First-principles data

Measurements on Ni (Fm-3m) find a work function of 5.03 eV (Richardson value with A = 1380 A/cm2K2, thermionic emission). vdW-DF2 predicts that the (10-11) facet of hcp Ni (7.5 Å thick film) has a workfunction of 4.65 eV.